DFT results

CuAu2Ga2 (space group Cmc21, No. 36) | DFT-r2SCAN | interband ε2 (3 eV) 13 | interband ε2 (5 eV) 4.9
MgNiIn (space group P21/m) | DFT-r2SCAN | interband ε2 (0.5 eV) 30 | interband ε2 (0.75 eV) 34 | interband ε2 (1 eV) 29 | interband ε2 (1.25 eV) 25 | interband ε2 (1.5 eV) 19 | interband ε2 (2 eV) 12
LaIrAuSn2 (space group P4/nmm, No. 129) | DFT-r2SCAN | interband ε2 (3 eV) 10 | interband ε2 (5 eV) 7.4
LaNiB4 (space group I4/mmm) | DFT-r2SCAN | interband ε2 (0.5 eV) 50 | interband ε2 (0.75 eV) 25 | interband ε2 (1 eV) 25 | interband ε2 (1.25 eV) 26 | interband ε2 (1.5 eV) 23 | interband ε2 (2 eV) 14